We ran r2SCAN meta-GGA on SrDyTlPb [P4mm] and found that its density is 9.17 g/cm³, its energy above competing phases is 100 meV/atom and its states at Fermi level is 0.51 per eV per atom.

We ran r2SCAN+rVV10 on CaRu3As2 [P6/mmm] and found that its density is 8.08 g/cm³, its cohesive energy is 5.10 eV/atom and its states at Fermi level is 0.611 per eV per atom.

When wolframite-type ScTaO4 [P2/c] is calculated with DFT (PBEsol), the mean distance from Sc to its 8 nearest neighbours is 2.385 Å.

When InNbS2 [P-6m2] is calculated with HSE06 hybrid DFT, the calculated band gap is 0.00 eV.

We ran an optimally tuned hybrid with spin-orbit coupling on dirubidium telluride [P63/mmc] and found that its calculated band gap is 3.12 eV. When Rb2Te (phase not stated) is measured, the band gap is 3.3 eV.

We ran r2SCAN+rVV10 on CaMnCu3Ge3 [P4/nmm] and found that its largest atomic moment is 3.91 μB, its magnetisation is 0.00 T, its size of the spin polarisation at Fermi level is 0.0 % and its lead of parallel spins over the best other order is -43 meV per magnetic atom.

When KBS3 [Cc] (wavelength: 1064) is calculated with crystal optics for second-harmonic generation (r2SCAN's bands, shifted to HSE06's gap), the walk-off of the best phase-matched direction at 1064 nm is 9.2 degrees, the birefringence at 1064 nm is 0.324 and the shortest phase-matched harmonic is 390 nm.

When K4Li2Hg2S5 [Imm2] is calculated with r2SCAN+rVV10, the density is 3.49 g/cm³, the energy above competing phases is 78 meV/atom and the cohesive energy is 2.87 eV/atom.